First-principles data

According to r2SCAN+U and HSE06, monoclinic NiMnP2O7 (C2) (remark: signs depend on the cell's orientation) has a piezoelectric stress coefficient (e34) of -0.52 C/m² and a piezoelectric stress coefficient (e36) of -0.48 C/m².

At the r2SCAN+rVV10 and r2SCAN level, MgAl2Te4 (I-42m) (remark: signs depend on the cell's orientation) shows a piezoelectric stress coefficient (e14) of -0.10 C/m² and a piezoelectric stress coefficient (e36) of -0.13 C/m².

At the DFT-r2SCAN level, AgPd(BF4)F2 (P1) (remark: signs depend on the cell's orientation) shows a piezoelectric stress coefficient (e11) of -0.03 C/m², a piezoelectric stress coefficient (e12) of 0.01 C/m², a piezoelectric stress coefficient (e13) of 0.18 C/m², a piezoelectric stress coefficient (e14) of 0.08 C/m², a piezoelectric stress coefficient (e15) of 0.06 C/m² and a piezoelectric stress coefficient (e16) of 0.00 C/m².

According to DFT-r2SCAN, hexagonal LuGaO3 (P63cm) (remark: signs depend on the cell's orientation) has a piezoelectric stress coefficient (e15) of 0.08 C/m², a piezoelectric stress coefficient (e31) of 0.01 C/m² and a piezoelectric stress coefficient (e33) of -0.11 C/m².

According to DFT-r2SCAN, Ca2ScAlSe5 (Cmc21) (remark: signs depend on the cell's orientation) has a piezoelectric stress coefficient (e15) of 0.30 C/m², a piezoelectric stress coefficient (e24) of 0.13 C/m², a piezoelectric stress coefficient (e31) of 0.42 C/m², a piezoelectric stress coefficient (e32) of 0.17 C/m² and a piezoelectric stress coefficient (e33) of 0.85 C/m².

According to r2SCAN+rVV10 and r2SCAN, rhombohedral Cs4SrSn3Se9 (R3) (remark: signs depend on the cell's orientation) has a piezoelectric stress coefficient (e11) of -0.05 C/m², a piezoelectric stress coefficient (e14) of -0.03 C/m², a piezoelectric stress coefficient (e15) of 0.02 C/m², a piezoelectric stress coefficient (e22) of 0.05 C/m², a piezoelectric stress coefficient (e31) of 0.07 C/m² and a piezoelectric stress coefficient (e33) of 0.10 C/m².

According to r2SCAN and HSE06, monoclinic Gd3Y13O24 (C2) (remark: signs depend on the cell's orientation) has a piezoelectric stress coefficient (e34) of 0.00 C/m² and a piezoelectric stress coefficient (e36) of 0.00 C/m².

According to r2SCAN+U and HSE06, MnSnTeO6 (P321) (remark: signs depend on the cell's orientation) has a piezoelectric stress coefficient (e11) of 0.07 C/m² and a piezoelectric stress coefficient (e14) of -0.10 C/m².